formula & space group & system & functional & remark & result \\
\hline
KAg3Se2 & #12 & - & r2SCAN & - & E_above_hull 0.0 meV per atom; cohesive energy 2.93 eV per atom; volumetric mass density 5.96 g/cm³ \\
Mg2InPN4 & #31 & lithium incorporated on the magnesium sublattice & r²SCAN with HSE06 band edges & further charges may be stable & zero-phonon line energy E_ZPL for capture of an electron by the defect with charge 0 2.28 eV; dFC (electron capture, initial charge state 0) 0.76 eV; average phonon energy ⟨ħω⟩ for electron trapping at a defect of charge 0 70 meV; Huang–Rhys factor (lower bound) for electron capture in the 0 charge state 10.9; classical electron capture barrier ΔEb (initial charge 0) 0.76 eV; luminescence peak if a centre of charge 0 captures an electron radiatively 1.52 eV \\
Hf2TaAlB8 & #191 & - & r2SCAN & - & 2p orbital population per B atom (occupied states) 2.6; boron 2p band centre (filled states only, Fermi level at zero) -5.90 eV \\
MnZrSe3 & #161 & - & r²SCAN+rVV10 & - & enthalpy of formation -1.23 eV per atom \\
KAg2PS4 & #121 & - & r²SCAN + spin-orbit coupling & - & intrinsic Seebeck coefficient at 900 K with DOS scattering -812 uV/K \\
Sr4SbAsO & #107 & oxygen vacancy, in the growth that favours it most & r²SCAN+rVV10 with HSE06 band edges & further charges may be stable & formation energy for EF in the middle of the band gap 0.02 eV \\
Mg2Ir3In & Cmmm & - & r2SCAN & - & abs(CQ) for In 62.5 MHz; In NQR frequency ν_NQR (highest line) 9.86 MHz \\
MnTa2Se6 & #12 & - & r²SCAN+rVV10 & - & mean net atomic charge of Mn from Bader analysis 1.15 e; mean net atomic charge of Ta from Bader analysis 1.73 e; mean net atomic charge of Se from Bader analysis -0.77 e \\
FeAs4 & #12 & at 600 K & r2SCAN & - & κ_lat (a axis) 12 W m-1 K-1; lattice thermal conductivity κl in the b direction 13 W m-1 K-1; lattice thermal conductivity along the c axis 9.6 W m-1 K-1 \\
TiTa4Mo & C2/m & -0.75% uniaxial strain along [100] & PBEsol & - & average volume per atom 17.0 Å3/atom \\
Rb4HgS3 & #9 & - & r²SCAN+rVV10 & - & calculated smallest direct gap 2.25 eV; calculated Eg (with SOC) 2.23 eV \\
Hf5N4 & #166 & N 1s core level, reference: TiN, in space group 225 & r2SCAN & - & electron binding energy with the Fermi level taken as zero 397.71 eV; binding energy shift ΔEB 0.54 eV; initial-state CLS 0.43 eV; final-state contribution to the core-level shift 0.11 eV \\